{"compound": "rhombohedral HfTiNi2Si2", "space_group": "R3m, No. 160", "method": "MACE-MPA-0 (machine-learned potential)", "unit-cell volume (hexagonal axes) [Å³]": 274.2, "number of formula units Z": 3}
{"compound": "Zr5Si2P2", "space_group": "Cmce", "method": "r²SCAN", "volume of the conventional unit cell (Z = 4) [Å³]": 659.5, "volume per atom [Å³]": 18.32}
{"compound": "tetragonal HfAg2", "space_group": "P4/nmm, No. 129", "method": "OFR2", "unit cell volume (Z = 2) [Å³]": 110.5}
{"compound": "Cu2SnSiO6", "space_group": "Pmm2", "method": "r²SCAN", "remark": "not the ground state; doubtful: it relaxed to a cell whose proportions differ from the given one's by over 8%", "cell volume [Å³]": 121.2, "number of atoms in the cell": 10}
{"compound": "AlZrCSi", "space_group": "P4/mmm", "method": "GGA-PBEsol", "volume of the conventional unit cell [Å³]": 61.78, "number of formula units Z": 1, "volume per atom [Å³]": 15.45}
{"compound": "zinc-blende ZnS", "method": "B3LYP", "unit cell volume [Å³]": 166.0, "number of formula units Z": 4}
{"compound": "PtPdSi", "space_group": "F-43m", "method": "GGA-PBE", "conventional cell volume [Å³]": 188.5, "number of atoms in the cell": 12, "volume per atom [Å³]": 15.71}
{"compound": "orthorhombic NaInF4", "space_group": "Cmc2_1, No. 36", "method": "GGA-PBE", "unit cell volume [Å³]": 396.7, "number of formula units Z": 4, "volume per atom [Å³]": 16.53}